{"compound": "Ba2Cu2TeSF2", "space_group": "P4mm", "method": "r²SCAN", "ordinary refractive index": 2.491, "n (E ∥ c)": 2.088}